r²SCAN+rVV10 run on ordered In1.5Ga0.5Bi [Pmc21] finished: density of states at the Fermi level = 0.35 per eV per atom
r²SCAN+rVV10 with HSE06 band edges run on cubic RuS2(100) on a hexagonal CuAlO2(10-10) substrate finished: ΔEv (RuS2 relative to CuAlO2) = 0.21 eV, ΔEc (RuS2 relative to CuAlO2) = -1.55 eV